Computed values

Sr2GaNbO6 (space group I4/m), O vacancy, site 4e at 0 0 0.25, in the growth that favours it most; r2SCAN with HSE06 band edges (remark: further charges may be stable); E_form at the VBM (q = -4): 21.01 eV
FeSnF₄ (space group P-1); r2SCAN+U; distance between the nearest iron and fluorine atoms: 1.97 angstrom; distance between the nearest tin and fluorine atoms: 2.12 angstrom
Sr2Cr3As2O2 (space group I-4m2), -2% biaxial strain in the (001) plane; r²SCAN; frequency of the lowest Γ-point optical mode (negative values denote imaginary frequencies): 47.86 cm-1
crystalline Zr₃Ag gate electrode on a-Al₂O₃; r²SCAN (remark: a learned potential made the glass); vacuum work function of the electrode cleaved from the insulator: 3.587 eV; unrelaxed work of adhesion: 3.069 J m⁻²
a-Si₂₀.₁B₁₈.₅O₄₈.₅N₁₂.₉; r2SCAN+rVV10 (remark: a learned potential made the glass); ρ: 2.098 g/cm^3; E: 57.350 GPa; mean cation coordination number: 3.446; average bond length: 1.546 angstrom; formation energy per atom: -2.315 eV per atom
RbMnAs (space group P4/nmm); r²SCAN; mean-field critical temperature: 1020 K; Weiss temperature: -1750 K; bandwidth of spin-wave excitations: 115 meV; min. magnon speed: 9.9 km/s
Rb2LiVCl6 (space group C2/m); HSE06; ion-clamped dielectric constant: 2.90; refractive index n: 1.70; refractive index anisotropy (Δn): 0.011; sub-bandgap reflectance: 0.068; optical polarizability: 23.3 Å³ per formula unit
TaNb₅Sn₂ (space group P-4m2); r²SCAN; electrical resistivity due to phonon scattering at 300 K in the direction of highest conductivity, calculated with r²SCAN: 147.30 uOhm cm; resistivity anisotropy ρ_max/ρ_min (r2SCAN): 1.04; Ziman resistivity ρ_e-ph at T = 77 K (r²SCAN): 26.82 uOhm cm; temperature coefficient of the phonon-limited resistivity at 300 K in r2SCAN: 0.353 % per K; electron transport lifetime τ_tr at 300 K (Drude model, r2SCAN): 2.7 fs; r2SCAN plasma frequency: 3.48 eV
U5Re3C8 (space group P4/mbm); r²SCAN; electronic density of states at the Fermi level N(E_F): 0.60 per eV per atom
Ra₂GdCu₂CoO₇ (space group Pmmm); r2SCAN+U; average Bader volume per Ra atom: 24.9 Å³; average Bader volume per Gd atom: 13.6 Å³; average Bader volume per Cu atom: 10.2 Å³; average Bader volume per Co atom: 12.2 Å³; average Bader volume per O atom: 12.5 Å³
austinite calcium zinc arsenate hydroxide; a fit to the RPA's screening (on r2SCAN's bands); inverse screening length: 1.43 Å⁻¹
AgCdInS₃ (space group Cc); the study of doping limits (r2SCAN, against HSE06's band edges); p-type pinning level E_pin − E_VBM: 0.64 eV; n-type dopability limit below the conduction-band minimum (CBM): 0.08 eV
Ta₂Re₄Mo (space group C2/m); HSE06; atomic volume: 16 Å3/atom
Ba₂Nd₂Fe₄O₁₁ (space group Cmmm); r2SCAN+U (remark: 4f levels left out); convex hull distance ΔE_hull: 2 meV/atom; mass density: 6.57 g/cm^3; total mag. moment w/o 4f contribution: 0.00 μB per formula unit
Cu₃Co₃Te₂O₁₆ (space group P1); r2SCAN+U; average Bader volume per Cu atom: 7.9 Å³; average Bader volume per Co atom: 6.9 Å³; average Bader volume per Te atom: 9.0 Å³; average Bader volume per O atom: 12.2 Å³
KCu₄AsS₄ (space group P2₁), vacant arsenic site, under the most favorable growth conditions for the defect; r2SCAN with HSE06 band edges (remark: further charges may be stable); E_form at the VBM (q = +1): 1.11 eV; E_form at the VBM (q = 0): 2.13 eV; E_form at the VBM (q = -2): 4.04 eV; E_form at the VBM (q = -3): 5.78 eV
Ba₂Zn₃F₁₀ (space group C2/m); r²SCAN; elastic stiffness constant C11: 139 GPa; elastic stiffness constant C12: 57.5 GPa; elastic stiffness constant C13: 55.9 GPa; elastic stiffness constant C22: 118 GPa; elastic stiffness constant C23: 61.0 GPa; elastic stiffness constant C33: 93.7 GPa
Bi₂Se₂S (space group Pnma); r2SCAN and r2SCAN+rVV10; largest ω_LO among the polar modes: 268 cm-1
aluminum oxide (space group Pbca), absolute temperature 300 K; r²SCAN; median mean free path of heat carriers: 46 nm; median group velocity of heat-carrying phonons: 6.1 km/s; κ-weighted median phonon relaxation time: 6.0 ps
CsLaTeCl₂ (space group Cmcm); r2SCAN+rVV10; convex hull distance ΔE_hull: 80 meV/atom; E_coh: 4.30 eV per atom; mass density: 4.03 g/cm^3; formation enthalpy with spin-orbit coupling: -2.274 eV per atom
MnPd₄Cu₂Te (space group R-3m); r²SCAN; Te 5s orbital occupancy per atom: 1.7; occupied Te 5s band center relative to the Fermi level: -12.58 eV; Te 5p orbital occupancy per atom: 4.2; occupied Te 5p band center relative to the Fermi level: -4.97 eV
h-ZrRuAs, neutral vacant arsenic site, under As-rich growth conditions, 1a site at x = 0, y = 0, z = 0; r²SCAN; energy of formation: 1.9 eV
Y6WO12 (space group R-3); r²SCAN; mean Bader charge on yttrium atoms: 2.24 e; mean Bader charge on tungsten atoms: 3.17 e; mean Bader charge on oxygen atoms: -1.38 e
Cu₂BeSiS₄ (space group I-42m), fluorine substituting for sulfur, under the most favorable growth conditions for the defect; r2SCAN with HSE06 band edges; E_form at the VBM (q = +1): 1.04 eV; E_form at the VBM (q = -1): 3.11 eV; E_form at the VBM (q = -2): 6.08 eV; E_form at the VBM (q = -3): 8.93 eV
Ca₃IrGa₃Ge₂ (space group P-62m); r²SCAN; position of the reflectivity dip: 400 nm; reflectance at the local minimum of the reflection spectrum: 43 %
Ba2PdRuO6 (space group I4/m); r²SCAN; electronic density of states at the Fermi level N(E_F): 0.32 per eV per atom
zirconium oxysulfide (space group P2₁3), zirconium self-interstitial, under the most favorable growth conditions for the defect; r2SCAN with HSE06 band edges; E_form at the VBM (q = -2): 14.30 eV; E_form at the VBM (q = -3): 18.14 eV
Co₂Ni₂Ir (space group C2/m); r²SCAN; elastic stiffness constant C46: -8.6 GPa
ZrRuSi (space group P-62m); r²SCAN; dω_max/dP: 3.8 cm-1/GPa; Gruneisen parameter of the highest phonon mode: 2.01; minimum mode Grüneisen parameter γ_min (ω ≥ 50 cm-1): 1.33; bulk modulus (K): 202 GPa
NaMgBO₃ (space group C2/c), holes; HSE06 + SOC; S at carrier concentration 1e+18 cm⁻³ and T = 300 K: 627 μV K⁻¹; S at carrier concentration 1e+19 cm⁻³ and T = 300 K: 430 μV K⁻¹; S at carrier concentration 1e+20 cm⁻³ and T = 300 K: 238 μV K⁻¹; S at carrier concentration 1e+21 cm⁻³ and T = 300 K: 90 μV K⁻¹
Pt₂Ag₅Au₅ (space group Pmmm), uniaxial strain ε = -1% along [010]; MS-B86bl; density of electronic states g(E) within roughly 0.4 eV on either side of the Fermi level: 0.389 states/eV per atom
RhIr₂Zn₅ (space group I4/mmm); r²SCAN; G-modulus: 75.2 GPa; E: 200 GPa; Poisson ratio: 0.33; mass density: 12.5 g/cm^3; bulk modulus under hydrostatic loading: 194 GPa; universal elastic anisotropy index: 1.8